{"formula": "Ba5In4Te4S7", "sg": "Imm2", "xc": "r2SCAN's bands fitted to HSE06's (with spin-orbit coupling)", "HSE06+SOC band gap of the bands used [eV]": 1.95}
{"formula": "Se₅S", "sg": "C2", "case": "temperature: 600, bands: hse06, carriers: holes, doping: 19", "xc": "r2SCAN's bands fitted to HSE06's (with spin-orbit coupling)", "HSE06+SOC band gap of the bands used [eV]": 2.07}
{"formula": "corundum-type lutetium(III) sulfide", "xc": "r2SCAN's bands fitted to HSE06's (with spin-orbit coupling)", "HSE06+SOC band gap of the bands used [eV]": 3.46}
{"formula": "Mg₆NiO₈", "sg": "Fm3̄m", "xc": "r2SCAN's bands fitted to HSE06's (with spin-orbit coupling)", "HSE06+SOC band gap of the bands used [eV]": 3.16}
{"formula": "Na₃HTe", "sg": "Pnma", "xc": "r2SCAN's bands fitted to HSE06's (with spin-orbit coupling)", "HSE06+SOC band gap of the bands used [eV]": 3.10}
{"formula": "RaTaNbSe4", "sg": "Pbcm", "xc": "r2SCAN's bands fitted to HSE06's (with spin-orbit coupling)", "HSE06+SOC band gap of the bands used [eV]": 0.76}
{"formula": "ilmenite sodium bismuthate(V)", "xc": "r2SCAN's bands fitted to HSE06's (with spin-orbit coupling)", "HSE06+SOC band gap of the bands used [eV]": 2.80}
{"formula": "copper antimony ditelluride (CuSbTe₂)", "sg": "P3m1", "case": "temperature: 300, bands: hse06, carriers: holes, doping: 19", "xc": "r2SCAN's bands fitted to HSE06's (with spin-orbit coupling)", "HSE06+SOC band gap of the bands used [eV]": 0.37}
{"formula": "strontium indium oxide (SrIn₂O₄)", "sg": "Pnma", "xc": "r2SCAN's bands fitted to HSE06's (with spin-orbit coupling)", "HSE06+SOC band gap of the bands used [eV]": 3.46}
{"formula": "CdAlBiTe", "sg": "R3m", "case": "temperature: 600, bands: hse06, carriers: holes, doping: 19", "xc": "r2SCAN's bands fitted to HSE06's (with spin-orbit coupling)", "HSE06+SOC band gap of the bands used [eV]": 0.08}
{"formula": "germanium ditelluride (GeTe₂)", "sg": "I4̄2d", "xc": "r2SCAN's bands fitted to HSE06's (with spin-orbit coupling)", "HSE06+SOC band gap of the bands used [eV]": 0.61}